Simulation summary

Q: What does r2SCAN give for Zr4GaP (P4/mcc)?
A: The Zr 4d PDOS at E_F (states/eV/Zr atom) is 0.61, the Ga 4s PDOS at E_F (states/eV/Ga atom) is 0.013, the Ga 4p PDOS at E_F (states/eV/Ga atom) is 0.27 and the P 3p PDOS at E_F (states/eV/P atom) is 0.11.

Q: What does r2SCAN give for LaAgZn2Al (Imm2)?
A: The La 5d PDOS at E_F (states/eV/La atom) is 1.25, the La 4f PDOS at E_F (states/eV/La atom) is 0.091, the Ag 4d PDOS at E_F (states/eV/Ag atom) is 0.055, the Zn 3d PDOS at E_F (states/eV/Zn atom) is 0.011 and the Al 3p PDOS at E_F (states/eV/Al atom) is 0.51.

Q: What does r2SCAN give for PdPt5P (P4/mmm)?
A: The Pd 4d PDOS at E_F (states/eV/Pd atom) is 0.60, the Pt 5d PDOS at E_F (states/eV/Pt atom) is 0.74 and the P 3p PDOS at E_F (states/eV/P atom) is 0.22.

Q: What does r2SCAN give for Pd8Ga (I4/mmm)?
A: The Pd 4d PDOS at E_F (states/eV/Pd atom) is 0.77, the Ga 4s PDOS at E_F (states/eV/Ga atom) is 0.099 and the Ga 4p PDOS at E_F (states/eV/Ga atom) is 0.15.

Task: estimate the r²SCAN+rVV10 result for Mn2TaSe6 (C2/m).
Answer: Mn 3d PDOS at E_F (states/eV/Mn atom) 0.33, Ta 5d PDOS at E_F (states/eV/Ta atom) 0.70 and Se 4p PDOS at E_F (states/eV/Se atom) 0.28

Q: What does r2SCAN give for Y6ScMg5 (Immm)?
A: The Y 4d PDOS at E_F (states/eV/Y atom) is 1.46 and the Sc 3d PDOS at E_F (states/eV/Sc atom) is 1.32.

Task: estimate the r2SCAN result for Pd2Pt3Cu2 (C2/m).
Answer: Pd 4d PDOS at E_F (states/eV/Pd atom) 0.97, Pt 5d PDOS at E_F (states/eV/Pt atom) 1.44 and Cu 3d PDOS at E_F (states/eV/Cu atom) 0.37

Q: What does r2SCAN give for Ca2Pd3Ga4Si (P-4m2)?
A: The Ca 3d PDOS at E_F (states/eV/Ca atom) is 0.35, the Pd 4d PDOS at E_F (states/eV/Pd atom) is 0.23, the Ga 4s PDOS at E_F (states/eV/Ga atom) is 0.063, the Ga 4p PDOS at E_F (states/eV/Ga atom) is 0.44 and the Si 3p PDOS at E_F (states/eV/Si atom) is 0.23.

Q: What does r2SCAN give for CuGaCr4Se8 (F-43m)?
A: The Cu 3d PDOS at E_F (states/eV/Cu atom) is 0.024, the Ga 4s PDOS at E_F (states/eV/Ga atom) is 0.00, the Ga 4p PDOS at E_F (states/eV/Ga atom) is 0.001, the Cr 3d PDOS at E_F (states/eV/Cr atom) is 0.006 and the Se 4p PDOS at E_F (states/eV/Se atom) is 0.014.

Task: estimate the r2SCAN result for Ti2NbRh (P4/mmm).
Answer: Ti 3d PDOS at E_F (states/eV/Ti atom) 1.05, Nb 4d PDOS at E_F (states/eV/Nb atom) 0.91 and Rh 4d PDOS at E_F (states/eV/Rh atom) 0.45

Task: estimate the r2SCAN result for SrPdGe (P21/c).
Answer: Sr 4d PDOS at E_F (states/eV/Sr atom) 0.20, Pd 4d PDOS at E_F (states/eV/Pd atom) 0.14, Ge 4s PDOS at E_F (states/eV/Ge atom) 0.026 and Ge 4p PDOS at E_F (states/eV/Ge atom) 0.31

Q: What does r2SCAN give for ScRuB2 (Pnma)?
A: The Sc 3d PDOS at E_F (states/eV/Sc atom) is 0.42, the Ru 4d PDOS at E_F (states/eV/Ru atom) is 0.99 and the B 2p PDOS at E_F (states/eV/B atom) is 0.24.

Task: estimate the r2SCAN result for HoCd2 (P6/mmm).
Answer: Ho 5d PDOS at E_F (states/eV/Ho atom) 1.32 and Cd 4d PDOS at E_F (states/eV/Cd atom) 0.016

Task: estimate the r2SCAN result for CoNi8Ir2 (C2/m).
Answer: Co 3d PDOS at E_F (states/eV/Co atom) 1.18, Ni 3d PDOS at E_F (states/eV/Ni atom) 0.94 and Ir 5d PDOS at E_F (states/eV/Ir atom) 0.79

Q: What does r2SCAN give for LuCdSn (I4/mmm)?
A: The Lu 5d PDOS at E_F (states/eV/Lu atom) is 0.43, the Lu 4f PDOS at E_F (states/eV/Lu atom) is 0.001, the Cd 4d PDOS at E_F (states/eV/Cd atom) is 0.007, the Sn 5s PDOS at E_F (states/eV/Sn atom) is 0.008 and the Sn 5p PDOS at E_F (states/eV/Sn atom) is 0.20.

Q: What does r2SCAN give for YZnAl4 (Cmcm)?
A: The Y 4d PDOS at E_F (states/eV/Y atom) is 0.66, the Zn 3d PDOS at E_F (states/eV/Zn atom) is 0.017 and the Al 3p PDOS at E_F (states/eV/Al atom) is 0.23.

Task: estimate the r2SCAN result for Tc3Ir (P63/mmc).
Answer: Tc 4d PDOS at E_F (states/eV/Tc atom) 0.88 and Ir 5d PDOS at E_F (states/eV/Ir atom) 0.75

Task: estimate the r2SCAN result for UNi2P2 (I4/mmm).
Answer: U 6d PDOS at E_F (states/eV/U atom) 0.30, U 5f PDOS at E_F (states/eV/U atom) 0.82, Ni 3d PDOS at E_F (states/eV/Ni atom) 0.36 and P 3p PDOS at E_F (states/eV/P atom) 0.21

Task: estimate the r2SCAN result for Ba2CaPt2 (Immm).
Answer: Ba 5d PDOS at E_F (states/eV/Ba atom) 0.57, Ca 3d PDOS at E_F (states/eV/Ca atom) 0.26 and Pt 5d PDOS at E_F (states/eV/Pt atom) 0.13

Task: estimate the r2SCAN result for PrMgGa (P-62m).
Answer: Pr 5d PDOS at E_F (states/eV/Pr atom) 0.22, Ga 4s PDOS at E_F (states/eV/Ga atom) 0.002 and Ga 4p PDOS at E_F (states/eV/Ga atom) 0.098

Q: What does r2SCAN give for ZrZn2Si (P4/mmm)?
A: The Zr 4d PDOS at E_F (states/eV/Zr atom) is 0.54, the Zn 3d PDOS at E_F (states/eV/Zn atom) is 0.009 and the Si 3p PDOS at E_F (states/eV/Si atom) is 0.13.

Q: What does r2SCAN give for TaNbC (C2/m)?
A: The Ta 5d PDOS at E_F (states/eV/Ta atom) is 0.28, the Nb 4d PDOS at E_F (states/eV/Nb atom) is 0.36 and the C 2p PDOS at E_F (states/eV/C atom) is 0.029.

Task: estimate the r2SCAN result for Mn2CoGaN (C2/m).
Answer: Mn 3d PDOS at E_F (states/eV/Mn atom) 0.31, Co 3d PDOS at E_F (states/eV/Co atom) 0.60, Ga 4s PDOS at E_F (states/eV/Ga atom) 0.019, Ga 4p PDOS at E_F (states/eV/Ga atom) 0.16 and N 2p PDOS at E_F (states/eV/N atom) 0.091

Task: estimate the r2SCAN result for YRh2Ge2 (I4/mmm).
Answer: Y 4d PDOS at E_F (states/eV/Y atom) 0.71, Rh 4d PDOS at E_F (states/eV/Rh atom) 0.50, Ge 4s PDOS at E_F (states/eV/Ge atom) 0.023 and Ge 4p PDOS at E_F (states/eV/Ge atom) 0.25

Task: estimate the r2SCAN result for LaY2RhAl3Si2 (Amm2).
Answer: La 5d PDOS at E_F (states/eV/La atom) 0.45, La 4f PDOS at E_F (states/eV/La atom) 0.053, Y 4d PDOS at E_F (states/eV/Y atom) 0.46, Rh 4d PDOS at E_F (states/eV/Rh atom) 0.26, Al 3p PDOS at E_F (states/eV/Al atom) 0.16 and Si 3p PDOS at E_F (states/eV/Si atom) 0.083

Task: estimate the r2SCAN result for ScRh6Al5 (Cmmm).
Answer: Sc 3d PDOS at E_F (states/eV/Sc atom) 0.19, Rh 4d PDOS at E_F (states/eV/Rh atom) 0.27 and Al 3p PDOS at E_F (states/eV/Al atom) 0.14

Task: estimate the r2SCAN result for Au2In2Sn (Cmcm).
Answer: Au 5d PDOS at E_F (states/eV/Au atom) 0.079, In 5s PDOS at E_F (states/eV/In atom) 0.085, In 5p PDOS at E_F (states/eV/In atom) 0.31, Sn 5s PDOS at E_F (states/eV/Sn atom) 0.072 and Sn 5p PDOS at E_F (states/eV/Sn atom) 0.47

Q: What does r²SCAN+rVV10 give for La6AlSe5 (C2/m)?
A: The La 5d PDOS at E_F (states/eV/La atom) is 0.63, the La 4f PDOS at E_F (states/eV/La atom) is 0.13, the Al 3p PDOS at E_F (states/eV/Al atom) is 0.40 and the Se 4p PDOS at E_F (states/eV/Se atom) is 0.063.

Task: estimate the r2SCAN result for Zr8O3N2 (C2/m).
Answer: Zr 4d PDOS at E_F (states/eV/Zr atom) 0.41, O 2p PDOS at E_F (states/eV/O atom) 0.047 and N 2p PDOS at E_F (states/eV/N atom) 0.070

Task: estimate the r²SCAN+rVV10 result for BaRhBi2 (Cmcm).
Answer: Ba 5d PDOS at E_F (states/eV/Ba atom) 0.26, Rh 4d PDOS at E_F (states/eV/Rh atom) 0.66, Bi 6s PDOS at E_F (states/eV/Bi atom) 0.044 and Bi 6p PDOS at E_F (states/eV/Bi atom) 0.37

Task: estimate the r2SCAN result for LaIrP (P213).
Answer: La 5d PDOS at E_F (states/eV/La atom) 0.52, La 4f PDOS at E_F (states/eV/La atom) 0.064, Ir 5d PDOS at E_F (states/eV/Ir atom) 0.37 and P 3p PDOS at E_F (states/eV/P atom) 0.18

Task: estimate the r2SCAN result for Nd12Re5C15 (P-62m).
Answer: Nd 5d PDOS at E_F (states/eV/Nd atom) 0.32, Re 5d PDOS at E_F (states/eV/Re atom) 0.22 and C 2p PDOS at E_F (states/eV/C atom) 0.078